KCaBr3 (space group R-3) was studied in PBEsol, where its unit cell volume (hexagonal axes) equals 1057 Å³ and its number of atoms in the cell equals 30.
Mg1 S2 Se1 Zn2 (space group Imm2) was studied in PET-OMat-S (machine-learned potential), where its unit-cell volume (12 atoms) equals 267.4 Å³.
rocksalt titanium mononitride (space group Fm$\bar{3}$m) was studied in r2SCAN, where its unit cell volume equals 76.22 Å³, its number of atoms in the cell equals 8 and its volume per atom equals 9.527 Å³.
Be1 Cd2 Mg3 S8 Zn2 (space group Cmm2) was studied in PET-OMat-S (machine-learned potential), where its volume of the conventional unit cell equals 697.1 Å³ and its number of formula units Z equals 2.